DFT results

At the r2SCAN meta-GGA level, tetragonal Ti2RhAl (space group #139) shows a mean interband ε2 from 800 to 2500 nm of 48.

At the r2SCAN meta-GGA level, tetragonal LaSc2Al (space group #123) shows a states at the Fermi level of 0.73 per eV per atom.